First-principles data

C22H12N2O2S in P-1 | rVV10 | longest H bond length in the first coordination shell 1.092 Å
monoclinic CsH2RbS2 in Pm, +1.5% (100) biaxial strain | HSE06 hybrid DFT | longest H bond length in the first coordination shell 1.344 Å
monoclinic C26H16O2 in P2_1/c, under 1.5 GPa pressure | HSE06+D3 | longest H bond length in the first coordination shell 1.083 Å | volume strain ε_V -9.896 %
monoclinic C2H6Hg in P2_1/c, under 2 GPa pressure | HSE06+D3 | longest H bond length in the first coordination shell 1.090 Å | volume strain ε_V -15.60 %